NiCuAu2 [Cmmm]
functional: DFT (r2SCAN)
average partial charge on nickel by Bader partitioning: 0.31 e
average partial charge on copper by Bader partitioning: 0.39 e
average partial charge on gold by Bader partitioning: -0.35 e

C20H28N2O4 [P-1]
functional: r2SCAN+rVV10
average partial charge on carbon by Bader partitioning: 0.16 e
average partial charge on hydrogen by Bader partitioning: 0.15 e
average partial charge on oxygen by Bader partitioning: -1.28 e
average partial charge on nitrogen by Bader partitioning: -1.20 e

SrSnVF6 [P-31c]
functional: r2SCAN+U
average partial charge on strontium by Bader partitioning: 1.72 e
average partial charge on tin by Bader partitioning: 1.67 e
average partial charge on vanadium by Bader partitioning: 1.61 e
average partial charge on fluorine by Bader partitioning: -0.83 e

C12H14MoO3Si [P-1]
functional: r2SCAN+rVV10
average partial charge on molybdenum by Bader partitioning: 1.31 e
average partial charge on hydrogen by Bader partitioning: 0.06 e
average partial charge on silicon by Bader partitioning: 2.93 e
average partial charge on carbon by Bader partitioning: -0.11 e
average partial charge on oxygen by Bader partitioning: -1.23 e

NH4(HF)4F [I4_1/a]
functional: r2SCAN+rVV10
average partial charge on nitrogen by Bader partitioning: -1.15 e
average partial charge on hydrogen by Bader partitioning: 0.63 e
average partial charge on fluorine by Bader partitioning: -0.78 e

La2N2Se [C2/c]
functional: DFT (r2SCAN)
average partial charge on lanthanum by Bader partitioning: 1.81 e
average partial charge on nitrogen by Bader partitioning: -1.14 e
average partial charge on selenium by Bader partitioning: -1.34 e

CaPd2Al10 [Cmcm]
functional: DFT (r2SCAN)
average partial charge on calcium by Bader partitioning: 1.32 e
average partial charge on palladium by Bader partitioning: -3.10 e
average partial charge on aluminum by Bader partitioning: 0.49 e

BaScAsH2 [Cmcm]
functional: DFT (r2SCAN)
average partial charge on barium by Bader partitioning: 1.39 e
average partial charge on scandium by Bader partitioning: 1.74 e
average partial charge on arsenic by Bader partitioning: -1.71 e
average partial charge on hydrogen by Bader partitioning: -0.71 e